| compound | space group | case | method | remark | result | expt. |
|---|---|---|---|---|---|---|
| Ca4AuAl | P21/m | - | r2SCAN | - | density of electronic states at εF 0.68 per eV per atom | - |
| F4̄3m InAs (110)/P4/nmm PrOI (001) | - | - | r2SCAN+rVV10 with HSE06 band edges | 4f levels left out | VBO (InAs relative to PrOI) 1.92 eV; CBO (InAs relative to PrOI) -2.11 eV | - |
| P2₁/m HfS₃ (001) on a P4/nmm LaCuOSe (100) substrate | - | - | r2SCAN+rVV10 | - | work of separation 0.46 J/m2; shortest interatomic distance across the interface 3.16 Å; interface dipole (ID) 1.17 eV | - |
| CaRuSi3 | I4mm | - | r2SCAN | - | elastic tensor component C11 117 GPa; elastic tensor component C12 105 GPa; elastic tensor component C13 94.5 GPa; elastic tensor component C33 193 GPa; elastic tensor component C44 46.2 GPa; elastic tensor component C66 57.0 GPa | - |
| NaAlO2 | P41212 | - | r2SCAN | - | band-gap shift per unit pressure 76.2 meV/GPa; calculated derivative of the band gap with respect to ln V -6.11 eV; calculated direct band gap deformation potential ∂Eg,dir/∂ln V -6.11 eV; bulk modulus B 80.1 GPa | - |
| orthorhombic RhLaO₃ | Pnma | Cl-for-O substitution, 8d (0.2, 0.55, 0.7), at the defect's most favourable chemical potentials | r2SCAN with HSE06 band edges | - | E_form (EF at midgap) 2.56 eV | - |
| triclinic CeB₂O₄Cl | P1̄ | - | r2SCAN+U | - | mean Ce Bader volume 17.7 Å^3; mean B Bader volume 1.5 Å^3; mean O Bader volume 14.1 Å^3; mean Cl Bader volume 29.0 Å^3 | - |
| triclinic CuS₆Br₂ | P1̄ | - | HSE06 | - | calculated minimum direct band gap 1.55 eV | - |
| rhombohedral ZnTe | R3̄m | - | LDA | - | hole eff. mass (directional harmonic avg.) 0.384 m_0; Hill shear modulus 17.85 GPa; Young's modulus (Voigt–Reuss–Hill average) 45.37 GPa; single-crystal elastic constant C11 83.55 GPa; single-crystal elastic constant C12 28.32 GPa | ZnTe (F-43m): hole mass 0.6 m_e (300 K), shear modulus 23.5 GPa, Young's modulus 61 GPa (literature aggregate value) |
| rhombohedral Pu₂AsS | R3̄m | - | r2SCAN | - | density of electronic states at εF 1.69 per eV per atom | - |
| orthorhombic InLaS₃ | Pnma | La-on-In antisite defect, defect formation energy minimized over growth conditions | r2SCAN with HSE06 band edges | - | E_form (EF at midgap) 1.01 eV | - |
| Ca3SbBO3 | P63/mmc | interstitial H, in the growth that favours it most | r2SCAN with HSE06 band edges | - | E_form (EF at midgap) 1.47 eV | - |
| monoclinic CoGe | - | cobalt–germanium anti-site defect pair, charge: 0 | r2SCAN | - | formation energy of a pair of neighbouring anti-site defects 1.90 eV | - |
| tetragonal MnGe₂O₆ | P4₂/mnm | - | r2SCAN+U | - | mean phonon frequency ⟨ω⟩ for Mn atoms 357 cm⁻¹; mean phonon frequency ⟨ω⟩ for Ge atoms 279 cm⁻¹; mean phonon frequency ⟨ω⟩ for O atoms 523 cm⁻¹ | - |
| monoclinic Zn₂TeO₅ | C2/c | - | r2SCAN shifted to the HSE06 gap | - | optical absorption edge at 1 μm⁻¹ (direct transitions only) 3.74 eV; calculated absorption onset relative to the band gap 0.63 eV; optical absorption edge at 10 μm⁻¹ (direct transitions only) 4.53 eV; linear absorption coefficient (direct transitions, 589 nm) 0.00 per μm; ideal PCE at 0.5 μm absorber thickness (direct transitions only) 0.6 % | - |
| trigonal Sn₄CuPd₂Co | P3m1 | - | r2SCAN+rVV10 | - | density of states within about 0.2 eV of the Fermi energy 0.526 states/eV per atom | - |